GGA-PBEsol predicts that Sc3CoPt2 in P4/mmm has a unit cell volume (Z = 1) of 98.87 Å³.
r²SCAN predicts that Pb2Si4CGe5 in P3m1 has a unit cell volume of 264.5 Å³ and a number of atoms in the cell of 12.
MACE-MPA-0 (machine-learned potential) predicts that FeN2V in R-3m (remark: doubtful: it relaxed to a cell whose proportions differ from the given one's by over 8%) has a unit cell volume (hexagonal axes, Z = 3) of 101.3 Å³.
r2SCAN+SOC predicts that Tl2BaSn2Te4 in C2/m has a conventional cell volume (18 atoms) of 665.5 Å³.
r2SCAN+rVV10 gives orthorhombic LaO3Y in Pnma a cell volume V of 302.8 Å³ and a number of formula units Z of 4.
PET-OMat-S (machine-learned potential) gives AgAl2Ni in C2/m a unit-cell volume (Z = 2) of 116.9 Å³.
r2SCAN+rVV10 gives MgSn2I6 in C2/m a unit cell volume (Z = 2) of 702.9 Å³.
r²SCAN predicts that O2YZr in P4/mmm has a unit cell volume (4 atoms) of 51.39 Å³.
PBE+D3(BJ) predicts that Mo3VS4Se4 in P3m1 has a unit cell volume of 219.6 Å³, a number of formula units Z of 1 and a volume per atom of 18.30 Å³.
r²SCAN predicts that Pd5Cu4In in Cmmm has a volume of the conventional unit cell (Z = 2) of 279.4 Å³.
r²SCAN gives monoclinic NaNiO2 a unit cell volume of 78.16 Å³, a number of formula units Z of 2 and a volume per atom of 9.770 Å³.
r²SCAN gives YCu3O6 in C2/m a unit-cell volume (20 atoms) of 229.2 Å³.